{"compound": "Ta3Nb4Au2", "space_group": "C2/m, No. 12", "method": "r²SCAN", "reflectance (450 nm) [%]": 55, "reflectance (550 nm) [%]": 59, "reflectance (633 nm) [%]": 62, "reflectance (650 nm) [%]": 63}
{"compound": "chalcopyrite ZnSiAs2", "space_group": "I-42d, No. 122", "system": "arsenic-on-silicon antisite defect", "method": "r2SCAN with HSE06 band edges", "zero phonon line (hole capture at charge 0) [eV]": 1.00, "relaxation energy (hole capture at charge 0) [eV]": 0.13, "mean phonon energy (hole capture at charge 0) [meV]": 29, "lower bound on the Huang Rhys factor (hole capture at charge 0)": 4.6, "classical barrier to nonradiative capture (hole capture at charge 0) [eV]": 1.41, "emission peak if radiative (hole capture at charge 0) [eV]": 0.87}